Simulation summary

Q: What does r2SCAN with HSE06 band edges give for a vacant Ca site in ordered Sr0.5Ca0.5CO3 (Pmc21, No. 26) (growth conditions giving the lowest defect formation energy) (remark: further charges may be stable)?
A: The defect formation energy at mid-gap is -0.64 eV.

Q: What does r2SCAN meta-GGA give for Cu1 V5 (Cmmm, No. 65)?
A: The average partial charge on vanadium by Bader partitioning is 0.21 e and the average partial charge on copper by Bader partitioning is -1.03 e.